DFT results

Compound  Symmetry  System  Method  Remark  Result
AcPtAl4Si2  P4/mmm  -  DFT-r2SCAN  -  ρλ along the worst axis 48.1 ×10⁻¹⁶ Ω m²
Zr₆TiIn  No. 123  -  DFT-r2SCAN  -  first-neighbor distance r(Zr–Ti) 3.13 Å; distance between nearest zirconium atoms 3.13 Å; first-neighbor distance r(Zr–In) 3.14 Å
Cs₂WBr₄Cl₂  No. 12  -  r²SCAN+U+rVV10  -  E_hull 25 meV atom⁻¹; calculated density 4.80 g/cm^3
Mo₃C₂  No. 167  -  DFT-r2SCAN  -  G 105 GPa; E-modulus 283 GPa; Poisson ratio (ν) 0.35; calculated density 8.86 g/cm^3; bulk modulus of elasticity 311 GPa; universal elastic anisotropy index 0.57
Cu₃VTe₃S  No. 160  T = 600 K  DFT-r2SCAN  -  phonon frequency below which 50% of the heat is carried for a grain size of 100 nm 41 cm-1; phonon frequency below which 90% of the heat is carried for a grain size of 100 nm 72 cm-1
TiRe4N3  P-6m2  (0001) surface  DFT-r2SCAN  -  surface energy per unit area 1.5 J m⁻²
NbPdPt6  Fmmm  -  DFT-r2SCAN  -  density of states at the Fermi level with spin-orbit coupling 0.63 per eV per atom
Na2YbNb2O7  Imm2  -  DFT-r2SCAN  -  magnitude of ms(Yb) with SOC 0.18 μB; net spin magnetic moment including spin–orbit interaction 0.18 μB per formula unit
CaCd₇O₈  No. 187  -  DFT-HSE06  -  calculated bandgap 1.4 eV
Sc₃NiRh₂In₃  No. 189  -  DFT-r2SCAN  -  enthalpy of formation -0.7 eV per atom
Mg₂Zn₂STe₂Se  No. 6  in the Cd₂Zn₂STe₂Se lattice  DFT-PBEsol  without LO-TO splitting  highest-frequency Γ mode without LO–TO splitting 306 cm-1
rock salt dysprosium arsenide  -  electrons  r²SCAN + spin-orbit coupling  The undoped crystal's own electrons and holes change the coefficient by 10 μV/K or more up to 10²⁰ per cm³ at 300 K, up to 10²¹ at 600 K and up to 10²¹ at 900 K, and the second set's often at heavier doping and lower temperature too. Those values hang on the overlap, and on giving electrons and holes the same relaxation time. r2SCAN can close a real gap. In the DFT code and without spin-orbit coupling, HSE06 gives these bands no gap  thermopower at 600 K for a doping level of 1e+18 cm⁻³ -14 μV K⁻¹; thermopower at 600 K for a doping level of 1e+19 cm⁻³ -14 μV K⁻¹; thermopower at 600 K for a doping level of 1e+20 cm⁻³ -16 μV K⁻¹; thermopower at 600 K for a doping level of 1e+21 cm⁻³ -24 μV K⁻¹
ordered Hg₀.₅Zn₀.₅S  No. 156  -  DFT-r2SCAN  -  G 22.2 GPa; E-modulus 59.9 GPa; Poisson ratio (ν) 0.35; calculated density 6.06 g/cm^3; bulk modulus of elasticity 64.6 GPa; universal elastic anisotropy index 0.32
RBBF (RbBe₂(BO₃)F₂)  No. 155  T = 300 K  DFT-r2SCAN  -  κ_lat (a axis) 4.5 W/(m·K); lattice contribution to the b-axis thermal conductivity 4.5 W/(m·K); LTC along the c-axis 1.3 W/(m·K)
Sc₃Cu₄Ge₂Si₂  No. 71  -  DFT-r2SCAN  -  Drude plasma frequency 3.2 eV; rms Fermi velocity 0.59 ×10⁶ m/s; electron–phonon coupling-weighted log-average phonon energy ħω_log 21 meV; α²F(ω)/ω-weighted RMS phonon energy 25 meV; λ⟨(ħω)²⟩ 81 meV²; energy below which phonons contribute 50% of the EPC constant λ 23 meV
tin dioxide (SnO₂)  No. 61  biaxially strained by +0.5% in the (001) plane  DFT-PBEsol  -  lowest zone-centre optic mode frequency (negative when imaginary) 88.37 cm-1
Nd₃Co₁₃B₂  No. 191  -  DFT-r2SCAN  4f moments left out  normalized volume derivative of the magnetic moment, (V/M)(dM/dV) 1.21; bulk modulus of elasticity 148 GPa
Ca₂Pd₂Pt  No. 71  -  DFT-r2SCAN  -  mean interband ε″ (800–2500 nm) 30
Zr₂AuGa  No. 47  -  DFT-PBEsol  -  enthalpy of formation -0.6 eV per atom
PdNiGe₂Si₂  No. 166  -  DFT-PBEsol  -  DOS near EF (about ±0.2 eV) 0.352 states/eV per atom; isotropic shear modulus μ (Hill approximation) 24.36 GPa; Hill-averaged Young's modulus 68.89 GPa; elastic modulus C11 170.7 GPa; elastic modulus C12 117.4 GPa; elastic modulus C13 112.2 GPa
La₃Cu₄Si₄  No. 71  -  DFT-r2SCAN  -  mean interband ε″ (800–2500 nm) 19
Nb2Mo4CuPt  Pmmm  -  DFT-HSE06  -  DOS near EF (about ±0.2 eV) 0.777 states/eV per atom
Sr₄Mn₃O₁₀  No. 64  -  r²SCAN+U  -  root-mean-square displacement of oxygen atoms along a at 298 K 0.092 Å; O rms displacement from equilibrium along b, ⟨u_b²⟩^(1/2), at 298 K 0.086 Å; root-mean-square displacement of oxygen along the c axis at 298 K 0.094 Å
Hf₃Se  No. 82  -  DFT-r2SCAN  -  enthalpy of formation -0.6 eV per atom